First-principles data

r²SCAN predicts that CuFe$_{2}$CrS$_{5}$ (space group Pnma) has a cell volume V of 670.0 Å³, a number of formula units Z of 4 and a volume per atom of 18.61 Å³.
r²SCAN gives LiBS2 (space group I-42d) a cell volume V of 235.5 Å³ and a number of formula units Z of 4.
GGA-PBEsol predicts that Na$_{2}$Zn$_{3}$Te$_{4}$ (space group P$\bar{4}$3m) has a cell volume V (Z = 1) of 266.7 Å³ and a volume per atom of 29.64 Å³.
PET-MAD-S 1.6+D3(BJ) (machine-learned potential) predicts that HfTiF$_{8}$ (space group P2) has a cell volume V (10 atoms) of 137.5 Å³.
r²SCAN predicts that ScCo4B4 (space group P42/nmc) has a cell volume V (Z = 2) of 164.7 Å³.
r2SCAN+U predicts that Na3UF7 (space group P41) has a cell volume V of 663.1 Å³, a number of formula units Z of 4 and a volume per atom of 15.07 Å³.
r2SCAN+rVV10 gives Rb$_{2}$Zn$_{3}$GeAs$_{4}$ (space group C222) a cell volume V (20 atoms) of 484.8 Å³.
HSE gives Li$_{3}$PSSe$_{3}$ (space group Cm) a cell volume V (16 atoms) of 353.4 Å³.